Computed values

With r2SCAN meta-GGA, we obtain for Mg2VN3 (space group No. 36) (at 600 kelvin) a κ_lat (a axis) of 14 W/m·K, a κ_L along b of 16 W/m·K and a κ_L,c of 18 W/m·K.
Calculations on holes in Ba2SnSbAs (space group No. 11) with r2SCAN+SOC (remark: The undoped crystal's own electrons and holes change the coefficient by 10 μV/K or more up to 10¹⁹ per cm³ at 300 K, up to 10²⁰ at 600 K and up to 10²⁰ at 900 K, and the second set's often at heavier doping and lower temperature too. Those values, of which some even have their sign reversed, hang on the gap, and on giving electrons and holes the same relaxation time. r2SCAN usually makes a gap too narrow. HSE06 gives these bands a gap of 0.28 eV) yield a thermopower S with 1e+18 carriers/cm³ at 600 K of -100 uV/K, a thermopower S with 1e+19 carriers/cm³ at 600 K of -14 uV/K, a thermopower S with 1e+20 carriers/cm³ at 600 K of 154 uV/K and a thermopower S with 1e+21 carriers/cm³ at 600 K of 32 uV/K.
Calculations on La5Pt3Cu2Al15 (space group No. 107) with r2SCAN meta-GGA yield a La-5d N(E_F) per eV per La atom of 0.75, a La-4f N(E_F) per eV per La atom of 0.080, a Pt-5d N(E_F) per eV per Pt atom of 0.21, a Cu-3d N(E_F) per eV per Cu atom of 0.064 and an Al-3p N(E_F) per eV per Al atom of 0.30.
Calculations on Hf5Al3N (space group P63/mcm) with r2SCAN+rVV10 yield a r2SCAN+rVV10 work of adhesion to MgO(001) of 1.26 J/m^2.
With r2SCAN meta-GGA, we obtain for Y3Rh7Pt2 (space group No. 166) an imaginary part of the interband dielectric function at 3 eV of 17 and an imaginary part of the interband dielectric function at 5 eV of 7.4.
Calculations on Pb3SnSe4 (space group No. 123) with HISS yield a calculated minimum direct band gap of 0.307 eV.
With r2SCAN+rVV10, we obtain for amorphous Hf36Zr28Y20Sc16 oxide (remark: a learned potential made the glass) a mean Born effective charge (BEC) on hafnium atoms of 4.92 e, a mean Born effective charge (BEC) on oxygen atoms of -2.50 e, a mean Born effective charge (BEC) on scandium atoms of 3.77 e, a mean Born effective charge (BEC) on yttrium atoms of 3.89 e and a mean Born effective charge (BEC) on zirconium atoms of 5.04 e.
Calculations on scandium-site cerium in ScAlTeO6 (space group No. 163) with r2SCAN with HSE06 band edges yield a 300 K emission peak width (FWHM) for capture of a VBM hole by the 0 charge state of 0.65 eV.
With r2SCAN meta-GGA, we obtain for Na2SeO4 (space group I-42m) a calculated density of 2.579 g/cm^3, an avg. NN distance r_NN of 1.835 Å, a unit-cell edge length a of 5.574 Å, a c-axis lattice parameter of 7.831 Å and an average distance from the Se site to its 4 nearest neighbors of 1.647 Å. In experiments on Na2SeO4 (orthorhombic, Fddd), the density is 3.213 g/cm³ (290.55 K).
Calculations on Ca2Co3PdGe2P2 (space group No. 5) with DFT (PBEsol) yield an atomic volume of 15.3 Å³ per atom.
With r2SCAN meta-GGA, we obtain for ZrCoSi (space group No. 62) a mean linear expansion coefficient α at 100 K of 3.9 ppm/K, a mean linear expansion coefficient α at 200 K of 6.8 ppm/K, a mean linear expansion coefficient α at room temperature of 7.7 ppm/K, a mean linear expansion coefficient α at 400 K of 8.1 ppm/K, a mean linear expansion coefficient α at 500 K of 8.2 ppm/K and a mean linear expansion coefficient α at 700 K of 8.3 ppm/K.
Calculations on Y4TiN4 (space group No. 87) with r2SCAN meta-GGA (remark: the magnetic order is undecided) yield a magnetic moment of 0.00 μ_B/atom.
With r2SCAN meta-GGA, we obtain for K2SrF6 (space group No. 2) a hole effective mass at 16° from [1−11] of 3.0 mₑ and a hole effective mass at 9° from [111] of 22 mₑ.
Calculations on Mg5Zn2In4 (space group No. 55) with r2SCAN meta-GGA yield an imaginary part of the interband dielectric function at 0.5 eV of 181, an imaginary part of the interband dielectric function at 0.75 eV of 105, an imaginary part of the interband dielectric function at 1 eV of 60, an imaginary part of the interband dielectric function at 1.25 eV of 41, an imaginary part of the interband dielectric function at 1.5 eV of 32 and an imaginary part of the interband dielectric function at 2 eV of 17.
Calculations on a defect pair of oxygen-site nitrogen and aluminum-site silicon in rhombohedral perovskite LaAlO3 with r2SCAN meta-GGA yield a complex binding energy (N_{O}[3+] + Si_{Al}[+] → (N_{O}-Si_{Al})[4+], isolated defects minus complex) of 0.04 eV, a complex binding energy (N_{O}[0] + Si_{Al}[+] → (N_{O}-Si_{Al})[+], isolated defects minus complex) of 0.29 eV and a complex binding energy (N_{O}[-] + Si_{Al}[+] → (N_{O}-Si_{Al})[0], isolated defects minus complex) of 0.51 eV.
With r2SCAN+rVV10, we obtain for Cs2HfTe3 (space group Cmcm) an average electron effective mass of 0.50 mₑ.